Simulation summary

Calculations on a-ZrO2 with a crystalline W3Ti overlayer, interfacial oxygen 2 nm⁻² with r²SCAN (remark: a learned potential made the glass; this method failed its lab check) yield a metal gate effective work function of 3.872 eV.

With r2SCAN+rVV10, we obtain for the mercury vanadium oxide HgVO3 (space group #2) a largest phonon frequency in the Brillouin zone of 1032 cm-1, a highest zone-center longitudinal optical phonon frequency of 1017 cm-1, an average phonon frequency of 350 cm-1, a first-moment Debye temperature of 672 K, a maximum phonon gap of 99 cm-1 and a ZPVE of 65.1 meV/atom.

Calculations on CsMnGa2(PO4)3·2H2O (space group #15) (at T = 300 K) with r2SCAN+U yield a grain-interior phonon thermal conductivity parallel to a at 100 nm grain size of 1.5 W m-1 K-1, a lattice thermal conductivity κL of an individual 100 nm crystallite along the b axis of 1.4 W m-1 K-1 and a c-axis κph within one 100 nm crystallite of 1.6 W m-1 K-1.

Calculations on NaRuO4 (space group I41/a) with HSE06 yield a calculated E_gap of 1.48 eV.

With r2SCAN+rVV10, we obtain for the yttrium gallium bromide YGa3Br6 (space group #14) a calculated E_gap of 3.05 eV.

With r2SCAN with spin–orbit coupling, we obtain for C14H6CuN7 (space group #20) a spin-splitting energy ΔE (VB) of 11 meV and a conduction band spin-splitting energy of 0.00 meV.

Calculations on yttrium on the strontium site in Sr2OCN2 (space group #166) with r2SCAN with HSE06 band edges (remark: further charges may be stable) yield a (1+/1−) transition level above the valence band of 4.61 eV and a (1+/1−) transition level below the conduction band of 0.30 eV.

With r2SCAN shifted to the HSE06 gap, we obtain for Sr6ScAl(BO3)6 (space group R-3) a direct absorption onset at α = 1 μm⁻¹ of 6.93 eV, a calculated absorption threshold measured from the band-gap energy of 0.03 eV, a direct absorption onset at α = 10 μm⁻¹ of 7.00 eV, an α_dir(589 nm) of 0.00 per μm and an ideal solar cell efficiency for a 0.5 μm thick absorber with direct absorption only of 0.0 %.

With r²SCAN, we obtain for lanthanum dioxymonocyanamide (space group #194) a bulk/shear modulus ratio of 5.80, a longitudinal sound velocity vL of 5.09 km s⁻¹, a transverse speed of sound of 1.90 km s⁻¹, a Debye sound velocity vD of 2.16 km s⁻¹, a Debye temperature of 252 K and a κL,min of 0.76 W m-1 K-1.

Calculations on Mg4PtZn intermetallic (space group #216) with r²SCAN yield an enthalpy of formation of -0.42 eV atom⁻¹.

Calculations on the yttrium nickel telluride Y6NiTe2 (space group #189) with r2SCAN+rVV10 yield an yttrium 4d occupation number per atom of 2.2, an occupied Y 4d band center relative to the Fermi level of -1.64 eV, a nickel 3d occupation number per atom of 8.8, an occupied Ni 3d band center relative to the Fermi level of -2.06 eV, a tellurium 5s occupation number per atom of 1.6 and an occupied Te 5s band center relative to the Fermi level of -12.59 eV.

With r2SCAN+rVV10, we obtain for Fr2PCl5 (space group #107) a VB1–VB2 splitting of 1.13 eV.